Simulation summary

Calculations on trigonal BiRhBaO6 (P-31m) with BEEF-vdW yield a mean density of states in a window of roughly ±0.4 eV centred on E_F of 0.333 states/eV per atom.
Calculations on Zn4Se2STe (I-42m) with PBEsol+D3(BJ)+U (remark: doubtful: it includes the strain energy of another functional's geometry) yield an energy of mixing ΔE_mix (reference states: Zn4Se3Te and Zn4S3Te, both in space group I-42m) of -3.392 meV atom⁻¹.
With PET-OMat-S (machine-learned potential), we obtain for La2ZnO2 (I4/mmm) a lowest optical-branch frequency at the BZ center (negative for an imaginary mode) of 76.32 cm^-1.
With DFT (r2SCAN), we obtain for monoclinic LiLaC2N4 (P21/m) a V_zz at the Li nucleus of 0.138 ×10²¹ V/m², a η_Q(Li) of 0.57, a size of the Li NMR quadrupolar coupling C_Q of 0.133 MHz, a highest NQR transition frequency for Li of 0.070 MHz, a V_zz at the La nucleus of 12.3 ×10²¹ V/m² and a η_Q(La) of 0.28.
With r2SCAN+rVV10 with HSE06 band edges, we obtain for the Fe(Mg) defect in trigonal Bi2Mg2Ca (P-3m1) a ZPL for capture of a valence-band hole (initial charge state -1) of 0.59 eV, a Franck–Condon shift for hole capture at charge -1 of 0.19 eV, an average phonon energy for hole capture in charge state -1 of 20 meV, a lower bound on the HR factor for hole capture at charge -1 of 9.6, a classical energy barrier for hole capture by multiphonon emission at charge -1 of 0.21 eV and a luminescence band maximum for radiative capture of a hole by the defect with charge -1 of 0.40 eV.
Calculations on rhombohedral BiNaS2 (R-3m) (initialized in the R-3m phase) with DFT (PBEsol) yield an ε(0) of 38.
Calculations on trigonal Cu3CsO2 (P-3m1) (temperature: 300) with derived from AMSET without the carriers' screening of phonons (r2SCAN's bands fitted to HSE06's, with spin-orbit coupling), and from the phonons' Boltzmann equation (r2SCAN+U) yield a peak p-type ZT at room temperature with the calculated lattice thermal conductivity of 0.07.
With LC-ωPBE, we obtain for trigonal ZnS (P3m1) (sheared by +5.4% between the [0001] and [1-100] axes) a calculated E_gap of 8.3 eV. Experiment gives unstrained ZnS (β, zincblende, F-43m) a band gap of 3.84 eV.